Calculated properties

r²SCAN with HSE06 band edges gives a nitrogen substitutional on oxygen in xenotime yttrium phosphate a transition level above valence band (+1/0) of 1.43 eV, a transition level below conduction band (+1/0) of 6.39 eV, a transition level above valence band (0/-1) of 2.86 eV and a transition level below conduction band (0/-1) of 4.96 eV.